{"formula": "ZrGeO4", "sg": "I41/a", "case": "+1.6% biaxial strain in the (100) plane, other dimensions held", "xc": "hybrid DFT (HSE06)", "lowest optical phonon at the zone centre (negative if imaginary) [cm⁻¹]": 164.8}
{"formula": "AgCsC2", "sg": "No. 123", "xc": "B3LYP+SOC", "lowest optical phonon at the zone centre (negative if imaginary) [cm⁻¹]": 32.93}
{"formula": "Cd3Se2Te", "sg": "Imm2", "xc": "B3LYP", "lowest optical phonon at the zone centre (negative if imaginary) [cm⁻¹]": 42.46}
{"formula": "Y2N", "sg": "No. 166", "xc": "MACE-MPA-0 (machine-learned potential)", "lowest optical phonon at the zone centre (negative if imaginary) [cm⁻¹]": 114.4}